Within r2SCAN meta-GGA, Ni$_{2}$(PO$_{4}$)F in P2$_{1}$/c is found to have a total spin moment of 0.00 μB/formula unit.